Calculated properties

BEEF-vdW predicts that Ag2CdGeS2Te2 (Fmm2, orthorhombic) has a unit cell volume (Z = 4) of 929.0 Å³.

rVV10 predicts that Cd2SePo (I-42d, tetragonal) has a cell volume (Z = 4) of 554.2 Å³.

r²SCAN predicts that KLaHf2O6 (I-42m, tetragonal) has a volume of the unit cell (20 atoms) of 272.6 Å³.

GGA-PBE gives ferroelectric NaNO2 a volume of the unit cell (8 atoms) of 114.5 Å³.

MS-B86bl predicts that NbZn2In (P4/mmm, tetragonal) has a volume of the unit cell of 67.16 Å³ and a number of atoms in the cell of 4.

r²SCAN gives fcc In a unit cell volume (4 atoms) of 105.4 Å³.

SCAN gives HfCu (P-6m2, hexagonal) a unit cell volume of 33.64 Å³ and a number of atoms in the cell of 2.

SCAN predicts that Pt has a cell volume V of 59.74 Å³ and a number of atoms in the cell of 4.

r²SCAN gives Y2Al5C5 (R3m) a unit cell volume (hexagonal axes, Z = 3) of 455.8 Å³ and a volume per atom of 12.66 Å³.

r²SCAN gives Zr4C3Bi (P6_3/mmc, hexagonal) a volume of the conventional unit cell of 253.6 Å³ and a number of atoms in the cell of 16.

r2SCAN+rVV10 gives SrMg2Sn2 (P4/nmm, tetragonal) a volume of the conventional unit cell (10 atoms) of 276.1 Å³.

r2SCAN+rVV10 predicts that pyrochlore Lu2Zr2O7 has a volume of the conventional unit cell (88 atoms) of 1115 Å³.

HSE gives Nd2O3 (P-3m1) a cell volume (5 atoms) of 77.05 Å³.

r²SCAN gives Li2HgSiS3Se (Cc, monoclinic) a cell volume (32 atoms) of 697.4 Å³.

LDA gives SiPbN2F2 (Cmmm, orthorhombic) a volume of the conventional unit cell of 139.0 Å³ and a number of atoms in the cell of 12.

rVV10 gives NaYTe4O10 (P4_2/nbc, tetragonal) a volume of the unit cell (Z = 4) of 1108 Å³.